First-principles data

Q: What does DFT-LDA give for Cs2AuCuSe2 [C2/m]?
A: The unit cell volume (12 atoms) is 417.4 Å³.

Task: estimate the MACE-MPA-0 (machine-learned potential) result for FeCo3PtNi3 [P4mm].
Answer: unit cell volume (8 atoms) 94.32 Å³

Q: What does DFT (r2SCAN) give for LaFe4Al8 [I4/mmm]?
A: The cell volume (26 atoms) is 397.3 Å³.

Task: estimate the DFT (PBE) result for TlTe [I4/mcm].
Answer: unit cell volume 1094 Å³ and number of atoms in the cell 32

Task: estimate the PET-OMat-S (machine-learned potential) result for rock-salt columbium carbide [Fm-3m].
Answer: cell volume V 91.41 Å³ and number of atoms in the cell 8

Task: estimate the DFT (PBE) result for CrSeCl [F-43m].
Answer: unit cell volume (Z = 16) 1089 Å³

Task: estimate the DFT (r2SCAN) result for BaCoN [P63/mmc].
Answer: conventional cell volume 144.5 Å³ and number of formula units Z 2

Task: estimate the DFT (PBEsol) result for GdOCl [P4/nmm].
Answer: unit cell volume 101.1 Å³ and number of formula units Z 2

Q: What does DFT (PBE) give for MgZn4S5 [R3m]?
A: The conventional cell volume (hexagonal axes) is 622.4 Å³ and the number of formula units Z is 3.

Task: estimate the DFT (r2SCAN) result for SrRu2Ge3 [Cmcm].
Answer: cell volume 443.0 Å³ and number of atoms in the cell 24

Task: estimate the DFT (PBEsol) result for WMnAs [P4/nmm] (remark: not the ground state).
Answer: unit cell volume 91.03 Å³ and number of formula units Z 2

Task: estimate the rVV10 result for InGeTe [R-3m].
Answer: unit cell volume (hexagonal axes) 589.1 Å³ and number of formula units Z 6

Q: What does DFT (PBEsol) give for YZrBi [P4/nmm]?
A: The unit cell volume is 154.5 Å³ and the number of atoms in the cell is 6.

Task: estimate the DFT (PBEsol) result for ordered Cd0.4Zn0.6Se [Imm2].
Answer: cell volume 490.0 Å³ and number of atoms in the cell 20

Q: What does DFT-LDA give for ordered InSb0.75P0.25 [P-43m]?
A: The conventional cell volume (8 atoms) is 249.2 Å³ and the volume per atom is 31.15 Å³.

Task: estimate the DFT (r2SCAN) result for Sr4Cd3Tl [I4/mmm].
Answer: cell volume (Z = 2) 528.2 Å³ and volume per atom 33.01 Å³

Q: What does PET-OMAD-S (machine-learned potential) give for KNbO2 [P63/mmc]?
A: The cell volume (8 atoms) is 99.43 Å³ and the volume per atom is 12.43 Å³.

Q: What does DFT (PBEsol) give for tetragonal diruthenium trisilicide?
A: The unit-cell volume (Z = 4) is 272.5 Å³.

Task: estimate the DFT (r2SCAN) result for La2Fe2S5 [Cmc21].
Answer: volume of the conventional unit cell 744.5 Å³, number of atoms in the cell 36 and volume per atom 20.68 Å³

Q: What does DFT (r2SCAN) give for Sr2CrMoO8 [I-4m2] (remark: doubtful)?
A: The unit cell volume is 389.2 Å³ and the number of atoms in the cell is 24.

Q: What does DFT (PBEsol) give for Pr2CdTiO6 [Fm-3m]?
A: The volume of the conventional unit cell is 516.7 Å³ and the number of formula units Z is 4.

Q: What does DFT (r2SCAN) give for Ni2Ru2Rh [C2/m]?
A: The cell volume V is 247.6 Å³, the number of formula units Z is 4 and the volume per atom is 12.38 Å³.

Task: estimate the BEEF-vdW result for ZrMo3S6Te2 [P3m1].
Answer: unit cell volume 265.0 Å³ and number of formula units Z 1

Task: estimate the DFT (PBEsol) result for ScAuSnS3 [Cmcm].
Answer: unit cell volume 518.6 Å³ and number of atoms in the cell 24

Task: estimate the PET-OMat-S (machine-learned potential) result for Li2CrInO4 [C2/m].
Answer: unit cell volume (16 atoms) 167.0 Å³

Q: What does DFT (PBEsol) give for CaO2 (calcium dioxide) [I4/mmm]?
A: The unit-cell volume (Z = 2) is 70.97 Å³ and the volume per atom is 11.83 Å³.

Q: What does r²SCAN+rVV10 give for ordered K0.75Na0.25TlBr2 [R-3m]?
A: The unit cell volume (hexagonal axes) is 1652 Å³ and the number of atoms in the cell is 48.

Task: estimate the DFT (PBEsol) result for Fe2Pt3Pd2 [C2/m].
Answer: volume of the conventional unit cell 196.8 Å³ and number of formula units Z 2

Q: What does DFT (r2SCAN) give for Y2AlTeSeBr3Cl2 [C2/c]?
A: The volume of the conventional unit cell (Z = 8) is 2734 Å³.

Task: estimate the PET-OMat-S (machine-learned potential) result for TaAu5 [P-62m].
Answer: volume of the conventional unit cell (6 atoms) 106.1 Å³

Q: What does DFT (r2SCAN) give for Sc5Mg2Rh2In [P4/mbm]?
A: The volume of the conventional unit cell is 439.8 Å³ and the number of formula units Z is 2.

Task: estimate the MS2 result for C14 zirconium dialuminide.
Answer: unit cell volume (Z = 4) 209.9 Å³ and volume per atom 17.49 Å³